When BeHfF6 in #1 is calculated with rev-vdW-DF2, the unit cell volume is 90.72 Å³ and the number of formula units Z is 1.
When CaCd(OH)4 in Pm is calculated with r2SCAN+rVV10, the unit cell volume (10 atoms) is 99.40 Å³.
We ran PET-OMat-S (machine-learned potential) on Mn4Al3Si in #123 and found that its unit cell volume is 98.44 Å³ and its number of atoms in the cell is 8.
We ran MACE-MPA-0 (machine-learned potential) on In3GaSb4 in #8 and found that its unit cell volume is 550.9 Å³ and its number of formula units Z is 2.